DFT results

crystal  space group  method  remark  magnetic moment [μB/formula unit]
BaAlRhO$_4$  P4/nmm, #129  r2SCAN  -  0.00
RbFeMo$_2$O$_8$  P$\bar{3}$m1, #164  RPBE  in its own antiferromagnetic order  0.00
La$_4$FeSn  Immm, #71  r2SCAN  -  1.54
Cu$_3$(SeO$_3$)$_2$F$_2$  C2/m, #12  r²SCAN+U+rVV10  -  0.00
NaCrF3  Pnma  r2SCAN  -  0.00
HfMn$_2$SiC  Cmcm, #63  r2SCAN  -  0.00
GaAlTe$_2$  Pna2$_1$, #33  r²SCAN+D4  -  0.00
SnClF  Pnma, #62  r2SCAN  -  0.00
Hf2NCl2  R-3m  r²SCAN+rVV10  -  0.93
FeNiN  P4/mmm  PBE  -  2.42
GaAl$_7$Te$_{16}$O$_{44}$  P1, #1  r²SCANh  -  0.00
Mn$_4$GeSe$_2$  C2/m, #12  r2SCAN  -  0.00
Fe2AlB2  Cmmm  PBEsol  -  2.36
AgGaTeSe  Cc  HSE06  -  0.00
Cr$_2$CoB$_2$  P4/mbm, #127  r2SCAN  -  4.64
Ca2FeN2  C2/m  PBEsol  not the ground state  1.97
L12 Pt3Mn  Pm-3m  r2SCAN  -  4.65
CuCrP$_2$Se$_6$  C2, #5  r2SCAN  the magnetic order is undecided  3.0
PbMgGa$_2$O$_4$(OH)$_4$  P$\bar{1}$, #2  HSE06+D3  -  0.00
CaAgGa$_6$  P4/mmm, #123  r2SCAN  -  0.00
BaSr$_3$OTe$_3$  P4/nmm, #129  r2SCAN  -  0.00
FeSb2  Pnnm  r2SCAN  other calculations of this phase find no net moment  1.15
VSn$_2$S$_4$Se$_2$  P$\bar{3}$m1, #164  TM  another spin order may be lower  1.00
LiMnOS  P3m1, #156  PBEsol  another spin order may be lower  2.10
Ti$_3$Co$_3$Cu$_4$  P3m1, #156  optPBE-vdW  another spin order may be lower  4.53
Tl2PtF6  Fm-3m  r2SCAN  -  0.00
CaC$_2$-III  -  r²SCANh  -  0.00
SrMgGa$_4$  P6/mmm, #191  r2SCAN  -  0.00
MgZnSi$_2$P$_4$  I$\bar{4}$, #82  HSE06  -  0.00
TiRhNi$_2$  P4/mmm, #123  SOGGA11  -  0.39
CoNiAgIr  Pmm2, #25  PBEsol  another spin order may be lower  2.62
La$_2$FeScO$_6$  R$\bar{3}$, #148  PBE  doubtful; other calculations of this phase find no net moment  1.0